orthorhombic perovskite InLaO3, F interstitial (F_i) by r²SCAN → partial atomic volume of a single added F atom 9.1 Å³, net cell magnetic moment change ΔM for one added F atom 1 Bohr magnetons